- BiAgCaSr [F-43m]: PET-OMAD-S (machine-learned potential) lowest ω_opt(Γ) (< 0 if imaginary) 55.98 cm⁻¹, directionally averaged linear coefficient of thermal expansion (CTE) at room temperature 20.54 ppm/°C, heat-capacity-weighted average of the mode Grüneisen parameters at room temperature 1.589, isobaric heat capacity at room temperature 100.84 J/(mol K), entropy (298.15 K) 198.40 J/(mol K)
- GaCu₂Ag [P-6m2]: PET-OMAD-S (machine-learned potential) lowest ω_opt(Γ) (< 0 if imaginary) 69.24 cm⁻¹, directionally averaged linear coefficient of thermal expansion (CTE) at room temperature 19.78 ppm/°C, linear thermal expansion coefficient perpendicular to the c axis at room temperature 16.02 ppm/°C, linear thermal expansivity along c at room temperature 27.32 ppm/°C, heat-capacity-weighted average of the mode Grüneisen parameters at room temperature 2.463, isobaric heat capacity at room temperature 100.24 J/(mol K)